First-principles data

When C on O's site next to Ti on Hf's site in monoclinic HfO2 (space group P21/c) is calculated with r2SCAN meta-GGA (remark: C_O–Ti_Hf(+6) may not be converged), the metastable transition level above valence band (+6/+5) is 1.97 eV.
When a N atom occupying an O lattice site in anatase O<sub>2</sub>Ti (space group I4<sub>1</sub>/amd, tetragonal) is calculated with HSE06 hybrid DFT, the metastable transition level above valence band (0/-1) is 1.68 eV and the metastable transition level below conduction band (0/-1) is 1.97 eV.
When a Si–vacancy defect pair (Si<sub>In</sub>–Va<sub>As</sub>) in CuAu-I ordered In<sub>0.5</sub>Ga<sub>0.5</sub>As (an ordered alloy) is calculated with r2SCAN meta-GGA, the metastable transition level above valence band (+2/+1) is 0.28 eV.
We ran HSE06 hybrid DFT on Se vacancy in zinc-blende ZnSe (space group F-43m) and found that its metastable transition level above valence band (+2/+1) is 1.88 eV, its metastable transition level below conduction band (+2/+1) is 0.53 eV, its metastable transition level above valence band (+1/0) is 0.93 eV and its metastable transition level below conduction band (+1/0) is 1.49 eV.
When a Li–N defect pair (Li<sub>Ga</sub>–N<sub>O</sub>) in β-Ga<sub>2</sub>O<sub>3</sub> is calculated with HSE06 hybrid DFT (remark: Li_Ga–N_O(+5) has rearranged away from the named sites; the host may rearrange around Li_Ga–N_O(+5); Li_Ga–N_O(+5) may not be converged), the metastable transition level above valence band (+5/+4) is 1.01 eV and the metastable transition level below conduction band (+5/+4) is 3.18 eV.
When C on O's site next to Sc on Zr's site in monoclinic ZrO2 (space group P21/c) is calculated with HSE06 hybrid DFT, the metastable transition level above valence band (0/-1) is 3.41 eV, the metastable transition level below conduction band (0/-1) is 1.80 eV, the metastable transition level above valence band (-1/-2) is 3.40 eV, the metastable transition level below conduction band (-1/-2) is 1.81 eV, the metastable transition level above valence band (-2/-3) is 3.06 eV and the metastable transition level below conduction band (-2/-3) is 2.15 eV.
We ran HSE06 hybrid DFT on an O–H defect pair (O<sub>N</sub>–H<sub>i</sub>) in BN (space group F-43m, cubic) and found that its metastable transition level above valence band (+2/+1) is 2.75 eV, its metastable transition level below conduction band (+2/+1) is 3.05 eV, its metastable transition level above valence band (+1/0) is 2.19 eV and its metastable transition level below conduction band (+1/0) is 3.60 eV.
We ran r2SCAN meta-GGA on a Ge–Si defect pair (Ge<sub>Si</sub>–Si<sub>i</sub>) in Si and found that its metastable transition level above valence band (+2/+1) is 0.44 eV and its metastable transition level above valence band (+1/0) is 0.44 eV.
When a Ca–N defect pair (Ca<sub>Y</sub>–N<sub>O</sub>) in cubic O<sub>3</sub>Y<sub>2</sub> is calculated with HSE06 hybrid DFT, the metastable transition level above valence band (+4/+3) is 0.21 eV, the metastable transition level below conduction band (+4/+3) is 5.45 eV, the metastable transition level above valence band (+1/0) is 2.39 eV, the metastable transition level below conduction band (+1/0) is 3.27 eV, the metastable transition level above valence band (0/-1) is 1.91 eV and the metastable transition level below conduction band (0/-1) is 3.75 eV.
When a F–Sc defect pair (F<sub>N</sub>–Sc<sub>Ga</sub>) in GaN is calculated with HSE06 hybrid DFT, the metastable transition level above valence band (+2/+1) is 2.73 eV, the metastable transition level below conduction band (+2/+1) is 0.47 eV, the metastable transition level above valence band (+1/0) is 2.42 eV and the metastable transition level below conduction band (+1/0) is 0.77 eV.
We ran HSE06 hybrid DFT on a F–Mg defect pair (F<sub>O</sub>–Mg<sub>Hf</sub>) in ordered Hf<sub>0.5</sub>Zr<sub>0.5</sub>O<sub>2</sub> (space group Pc, monoclinic) (an ordered alloy) (remark: the host may rearrange around F_O–Mg_Hf(+1)) and found that its metastable transition level above valence band (+1/0) is 1.72 eV and its metastable transition level below conduction band (+1/0) is 3.86 eV.
We ran HSE06 hybrid DFT on a Hf–vacancy defect pair (Hf<sub>Ge</sub>–Va<sub>Ge</sub>) in hexagonal GeO<sub>2</sub> (remark: Hf_Ge–v_Ge(-2) can rearrange into a lower defect) and found that its metastable transition level above valence band (-2/-3) is 5.00 eV and its metastable transition level below conduction band (-2/-3) is 0.47 eV.
When N on O's site in hexagonal La2O3 (space group P-3m1) is calculated with PBE0 (remark: the host may rearrange around N_O(+2)), the metastable transition level above valence band (+2/+1) is 2.47 eV.
When a Ca–H defect pair (Ca<sub>Al</sub>–H<sub>i</sub>) in α-Al<sub>2</sub>O<sub>3</sub> is calculated with r2SCAN meta-GGA, the metastable transition level above valence band (0/-1) is 5.90 eV and the metastable transition level above valence band (-1/-2) is 4.31 eV.
When a C–F defect pair (C<sub>O</sub>–F<sub>O</sub>) in c-In<sub>2</sub>O<sub>3</sub> is calculated with HSE06 hybrid DFT (remark: C_O–F_O(+7) may not be converged), the metastable transition level above valence band (+7/+6) is 1.12 eV and the metastable transition level below conduction band (+7/+6) is 1.49 eV.
When a Si atom occupying an Al lattice site in AlN is calculated with PBE0, the metastable transition level above valence band (0/-1) is 5.77 eV.
When As on Te's site next to a vacancy of Cd in zinc-blende CdTe (space group F-43m) is calculated with HSE06 hybrid DFT (remark: the host may rearrange around As_Te–v_Cd(0); As_Te–v_Cd can rearrange into a lower defect), the metastable transition level above valence band (+1/0) is 0.70 eV and the metastable transition level below conduction band (+1/0) is 0.82 eV.
We ran r2SCAN meta-GGA on interstitial H in cubic Sc2O3 (space group Ia-3) and found that its metastable transition level above valence band (+1/0) is 4.41 eV and its metastable transition level above valence band (0/-1) is 1.52 eV.
When S on P's site next to interstitial H in zinc-blende GaP (space group F-43m) is calculated with HSE06 hybrid DFT, the metastable transition level above valence band (+2/+1) is 1.13 eV, the metastable transition level below conduction band (+2/+1) is 1.11 eV, the metastable transition level above valence band (+1/0) is 0.11 eV and the metastable transition level below conduction band (+1/0) is 2.13 eV.
When an indium–oxygen divacancy (Va<sub>In</sub>–Va<sub>O</sub>) in GaInO<sub>4</sub>Zn (space group P2/m, monoclinic) (an ordered alloy) is calculated with r2SCAN meta-GGA, the metastable transition level above valence band (+1/0) is -0.28 eV.
When a C atom occupying a Si lattice site in β-N<sub>4</sub>Si<sub>3</sub> is calculated with HSE06 hybrid DFT, the metastable transition level above valence band (0/-1) is 4.32 eV, the metastable transition level below conduction band (0/-1) is 1.46 eV, the metastable transition level above valence band (-1/-2) is 4.20 eV, the metastable transition level below conduction band (-1/-2) is 1.58 eV, the metastable transition level above valence band (-2/-3) is 5.41 eV and the metastable transition level below conduction band (-2/-3) is 0.36 eV.
We ran r2SCAN meta-GGA on a Be–vacancy defect pair (Be<sub>Ga</sub>–Va<sub>As</sub>) in AsGa (remark: the host may rearrange around Be_Ga–v_As(-2)) and found that its metastable transition level above valence band (-1/-2) is 0.89 eV.
We ran r2SCAN meta-GGA on a vacant Ti site in tetragonal O<sub>3</sub>SrTi (space group I4/mcm, tetragonal) (remark: sensitive to the host's soft mode; the perfect host can distort, which the reference lacks; v_Ti can rearrange into a lower defect) and found that its metastable transition level above valence band (-1/-2) is 0.69 eV, its metastable transition level above valence band (-2/-3) is 0.67 eV and its metastable transition level above valence band (-3/-4) is -0.08 eV.
We ran r2SCAN meta-GGA on a F–H defect pair (F<sub>O</sub>–H<sub>i</sub>) in N<sub>2</sub>OSi<sub>2</sub> (space group Cmc2<sub>1</sub>, orthorhombic) (remark: the host may rearrange around F_O–H_i(0)) and found that its metastable transition level above valence band (+1/0) is 0.17 eV and its metastable transition level above valence band (0/-1) is 5.22 eV.